Q: What does r2SCAN give for Pd3GeSb2 (Pnma)?
A: The volume of the unit cell (Z = 4) is 465.1 Å³.